First-principles data

As measured, CaFe2O4 (Pnma) has a density of 4.81 g/cm³. r2SCAN+U predicts that CaFe₂O₄ (calcium ferrite) in Pmmn has a convex hull distance ΔE_hull of 46 meV/atom and a mass per unit volume of 4.19 g cm⁻³.